First-principles data

[r2SCAN+U] Ba3Ho2Cu2PtO10 (space group C2/m): net magnetisation without the 4f contribution = 0.00 μB per formula unit
[r²SCAN] CaInZn2(100) surface (space group Pmma), outermost layer Zn, subsurface CaZnIn: vacuum work function = 3.95 eV
[the study of a defect in HSE06 (with r2SCAN's lattice and size correction)] Al2InN3 (space group P4_2/mnm), oxygen at the nitrogen position: HSE06 acceptor ionisation energy of the defect, measured from the top of the valence band = 3.32 eV, HSE06 trap depth of the deepest defect level, relative to the nearest band edge = 0.08 eV, ionisation energy of the O donor (E_CBM − ED) from HSE06 = 0.08 eV
[r2SCAN with spin–orbit coupling] Al4CoPr (space group Pmma) (remark: The undoped crystal's own electrons and holes change the coefficient by 10 μV/K or more up to 10²¹ per cm³ at 300 K, up to 10²¹ at 600 K and up to 10²¹ at 900 K, and the second set's often at heavier doping and lower temperature too. Those values, of which some even have their sign reversed, hang on the overlap, and on giving electrons and holes the same relaxation time. In the DFT code and without spin-orbit coupling, HSE06 gives these bands no gap): c-axis Seebeck coefficient αc (undoped, T = 300 K) = -9 uV/K, c-axis Seebeck coefficient αc (undoped, T = 600 K) = -7 uV/K, c-axis Seebeck coefficient αc (undoped, T = 900 K) = 1 uV/K
[r²SCAN] Th3P2N2 (space group R-3m): ΔHf = -1.85 eV per atom
[r2SCAN+U] As2CuO6 (space group C2/m): theoretical density = 5.76 g/cc, decomposition energy (negative if stable) = -16 meV per atom
[r2SCAN+U+rVV10] Cl8Fe2Pu (space group C2/m): magnetic moment per atom = 0.00 μB/atom
[r2SCAN+rVV10 with HSE06 band edges] Fd-3m ZnRh2O4(100) on Pm-3m RbCaF3(100): barrier height for holes going from ZnRh2O4 to RbCaF3 = 2.25 eV, barrier height for electrons going from RbCaF3 to ZnRh2O4 = -3.54 eV
[r²SCAN] Au3Y4Zn (space group P4/mmm): lowest optical-branch frequency at the BZ center (negative for an imaginary mode) = 41.13 cm⁻¹
[r2SCAN+rVV10] RbEuSiS4 (space group P212121), at 600 K: median velocity of phonons carrying heat along the best-conducting direction = 1.5 km s⁻¹, median heat-carrier lifetime in the most thermally conductive direction = 4.3 ps
[r²SCAN] Au2HfPtSr (space group Pmmm): magnetic moment per atom = 0.00 μB/atom
[HSE06+BSE] NiO6SSr (space group P312), ε_biax = +1% in the (0001) plane: energy of the first bright exciton = 2.248 eV